Computed values

Crystal	Symmetry	System	Method	Remark	Result
monoclinic AcAsS	P2₁/m	-	r2SCAN+rVV10	-	E_form -1.91 eV/atom
rhombohedral yttrium boride (Y₃B₂)	R3̄m	-	r2SCAN+rVV10	-	density of states within about 0.2 eV of the Fermi energy 0.985 states/eV per atom
2H-WTe2	P63/mmc	I on Te's site, in the growth that favours it most	r2SCAN+rVV10 with HSE06 band edges	further charges may be stable	ΔHf (EF = E_VBM + Eg/2) 2.01 eV
TiGa₃(101)/TaO₂(100)	-	-	r2SCAN+rVV10	-	ideal work of separation 1.87 J m⁻²; minimum atom–atom distance between film and substrate 2.02 Å; contact potential Vc -0.23 eV
MgCoPd6	P4/mmm	-	r²SCAN	-	nearest-neighbour bond length d(Co–Pd) 2.72 Å; NN Pd–Pd separation 2.72 Å; nearest-neighbour bond length d(Mg–Pd) 2.73 Å
Cd3Mg3S2Se4	P-3m1	-	r²SCAN	-	c13 44.45 GPa; c33 127.2 GPa; c44 40.10 GPa; Poisson's ratio (Voigt–Reuss–Hill average) 0.261; polycrystalline longitudinal elastic wave velocity vl 4.905 km/s; polycrystalline transverse sound velocity 2.791 km/s
C8H12CuN18O6	P-1	-	r2SCAN+rVV10	-	N 2p electron count per atom (filled states) 3.0; N 2p-band center vs. VBM (occupied states) -5.19 eV; H 1s electron count per atom (filled states) 0.6; H 1s-band center vs. VBM (occupied states) -6.27 eV
C24H24Cl6Sb	P-1	-	r2SCAN+rVV10	-	Sb-site Vzz 1.43 ×10²¹ V/m²; antimony electric field gradient (EFG) asymmetry parameter 1; magnitude of the Sb quadrupole coupling constant 18.8 MHz; highest nuclear quadrupole resonance frequency of antimony 4.97 MHz